Calculated properties

GLLB-SC gives Al2 Ga1 N3 (C222) a hole mass (harmonic mean over directions) of 0.651 m_e.

GLLB-SC predicts that C2 K2 Pd1 (P$\bar{3}$m1) (+1% strain applied along the [0001] axis) (remark: doubtful) has a hole mass (harmonic mean over directions) of 0.800 m_e.

PBE+D3(BJ)+SOC predicts that cubic CsGeBr3 (Pm-3m) (remark: doubtful: the gap is so narrow that the bands may be inverted) has a hole mass (harmonic mean over directions) of 0.032 m_e.

PBE+D3 predicts that B2 P1 Sb1 (R3m) (-1.5% strain applied along the [0001] axis) has a hole mass (harmonic mean over directions) of 0.256 m_e, an energy relative to the unstrained cell of 3.289 meV/atom and a uniaxial stress, positive in tension of -4.732 GPa.

rev-vdW-DF2 predicts that Ge3 I8 Sn1 (P3m1) (remark: doubtful) has a hole mass (harmonic mean over directions) of 4.149 m_e.

SCAN predicts that rocksalt NaCl (Fm$\bar{3}$m) (P = 6 GPa) has a hole mass (harmonic mean over directions) of 1.111 m_e.

LDA gives O3 W1 (P2$_1$/c) (remark: doubtful) a hole mass (harmonic mean over directions) of 2.449 m_e.

LDA predicts that Cl8 In1 Ta1 (P2) (remark: doubtful) has a hole mass (harmonic mean over directions) of 3.275 m_e.

PBEsol predicts that HfGe5N8 (I-4) (remark: doubtful) has a hole mass (harmonic mean over directions) of 0.998 m_e.

GFN1-xTB (tight binding) gives Ag4 Cl3 F1 (P4/mmm) ((110) in-plane biaxial strain of +0.5%) a hole mass (harmonic mean over directions) of 0.984 m_e, an energy relative to the unstrained cell of 0.343 meV/atom and a mean in-plane stress, positive in tension of 0.535 GPa.

PBEsol predicts that Cr1 Mg2 O8 Se1 (Amm2) (remark: doubtful) has a hole mass (harmonic mean over directions) of 2.042 m_e.

PW91 predicts that lambda-Ta$_2$O$_5$ (P = 10 GPa) has a hole mass (harmonic mean over directions) of 1.708 m_e.

PBEsol gives Cl1 Fe1 P1 (Pmn2$_1$) (remark: doubtful) a hole mass (harmonic mean over directions) of 3.191 m_e.

PBE gives Ge3 Si2 Sn1 (Imm2) (remark: doubtful: the gap is so narrow that the bands may be inverted) a hole mass (harmonic mean over directions) of 0.086 m_e.

PBEsol gives Mg1 O2 Zn1 (P$\bar{4}$m2) ((100) in-plane biaxial strain of +2%) a hole mass (harmonic mean over directions) of 0.787 m_e, a shear modulus (Hill average) of 43.58 GPa, a Young's modulus (Hill average) of 116.6 GPa, an energy relative to the unstrained cell of 5.758 meV/atom and a mean in-plane stress, positive in tension of 4.364 GPa.

mBJ gives N2 Si1 Zn1 (P3m1) ((0001) biaxial strain, ε$_∥$ = +2%, ε$_⊥$ = 0) a hole mass (harmonic mean over directions) of 0.825 m_e.

r²SCAN predicts that 33R-SiC (R3m) (+3% uniaxial strain along [11-20], other dimensions held) has a hole mass (harmonic mean over directions) of 0.553 m_e, an energy relative to the unstrained cell of 14.29 meV/atom and a uniaxial stress, positive in tension of 14.47 GPa. When unstrained SiC (phase not stated) is measured, the hole mass is 1 m_e.

GFN1-xTB (tight binding) predicts that Ge1 Si3 (P3m1) ((0001) in-plane biaxial strain of -1.6%) has a hole mass (harmonic mean over directions) of 0.328 m_e, an energy relative to the unstrained cell of 6.691 meV/atom and a mean in-plane stress, positive in tension of -3.029 GPa.

r²SCAN predicts that Nb1 O5 V1 (Cm) ((001) in-plane biaxial strain of -1.2%) (remark: doubtful) has a hole mass (harmonic mean over directions) of 2.249 m_e.

PBE gives rocksalt PbSe (Fm$\bar{3}$m) ((001) in-plane biaxial strain of +2.25%) a hole mass (harmonic mean over directions) of 0.131 m_e, an energy relative to the unstrained cell of 11.00 meV/atom and a mean in-plane stress, positive in tension of 2.435 GPa. Measurements on unstrained PbSe (halite, Fm-3m) find a hole mass of 0.34 m_e.

rSCAN gives β-cristobalite SiO2 (I-42d) (+1% biaxial strain in the (001) plane) a hole mass (harmonic mean over directions) of 2.997 m_e, an energy relative to the unstrained cell of -0.239 meV/atom and a mean in-plane stress, positive in tension of 0.390 GPa.

PBEsol gives Al1 O3 Y1 (P3m1) a hole mass (harmonic mean over directions) of 1.279 m_e, a shear modulus (Hill average) of 34.16 GPa, a Young's modulus (Hill average) of 92.15 GPa, an elastic constant C11 of 267.2 GPa and an elastic constant C12 of 134.1 GPa.

r²SCAN predicts that rocksalt ZnO (P = 6 GPa) has a hole mass (harmonic mean over directions) of 0.771 m_e. Experiment gives ZnO (wurtzite, P63mc) at ambient pressure a hole mass of 0.59 m_e.

AM05 gives zincblende GaP (F$\bar{4}$3m) ((001) biaxial strain, ε$_∥$ = +1.6%, ε$_⊥$ = 0) a hole mass (harmonic mean over directions) of 0.196 m_e, an energy relative to the unstrained cell of 5.524 meV/atom and a mean in-plane stress, positive in tension of 2.858 GPa. In the lab, unstrained GaP (F-43m) shows a hole mass of 0.6 m_e (single value).